Computed values

Al<sub>4</sub>GaN<sub>2</sub>P<sub>3</sub> in I-4m2, tetragonal / DFT-HSE06 / unit cell volume (Z = 2) 314.2 Å³
NiAs in F-43m / DFT-PBE / unit-cell volume (8 atoms) 148.6 Å³